Computed values

Crystal & Space group & Theory & Nearest neighbours (Ge–Ge) [Å] & Nearest neighbours (Ti–Ge) [Å] & Nearest neighbours (W–Ge) [Å] \\
\hline
Ti$_{2}$WGe$_{2}$ & P4/mbm & r²SCAN & 2.49 & 2.55 & 2.59 \\